First-principles data

Task: estimate the DFT (r2SCAN) result for the 119Sn Mössbauer spectrum of beta-LiSn in I41/amd.
Answer: ⟨δ⟩ relative to CaSnO3 or SnO2 2.28 mm/s

Q: What does DFT (r2SCAN) give for the 119Sn Mössbauer parameters of Ba3Zn2In2Sn4 in P-3m1?
A: The ⟨δ⟩ relative to CaSnO3 or SnO2 is 1.95 mm/s.

Task: estimate the DFT (r2SCAN) result for the 119Sn Mössbauer parameters of Ba2Sr2Sn15 in R-3m.
Answer: ⟨δ⟩ relative to CaSnO3 or SnO2 2.59 mm/s

Task: estimate the DFT (r2SCAN) result for the 119Sn Mössbauer spectrum of La3CuSn2 in Pnma.
Answer: ⟨δ⟩ relative to CaSnO3 or SnO2 1.83 mm/s